Simulation summary

KAlRu₂O₆ (No. 44), +1% (001) biaxial strain
functional: r²SCAN
longest distance from K to its first shell of neighbours: 2.568 Å
strain normal to the (001) plane: -0.854 %

K₂Au₃ (No. 71)
functional: r²SCAN
longest distance from K to its first shell of neighbours: 3.921 Å